DFT results

1. monoclinic Li2HfS3 (C2/m): r2SCAN energy above the convex hull 0.0 meV per atom, cohesive energy 4.80 eV per atom, ρ 4.49 g/cc, E_form (SOC) -1.737 eV per atom